crystal	space group	functional	spread of SC gap Δ(k) over the FS, r2SCAN [%]	coherence length ξ of the defect-free superconductor calculated with the r2SCAN functional [nm]	defect-free London length λL with the r2SCAN functional [nm]	electron–phonon coupling constant times mean square phonon energy in r2SCAN [meV²]	Allen-Dynes logarithmic average frequency ωln calculated with the r2SCAN functional [meV]
C1 N4 Nb1 Ti4	P6_3mc	r²SCAN	41	18	69	1377	33.0